FeMgNiSe4Sn in Pmm2 | r2SCAN+rVV10 | cell volume: 173.2 Å³ | number of formula units Z: 1 | volume per atom: 21.65 Å³
ordered SrI0.5Br1.5 in P-4m2 | MACE-MPA-0 (machine-learned potential) | cell volume: 221.1 Å³ | number of atoms in the cell: 6 | volume per atom: 36.84 Å³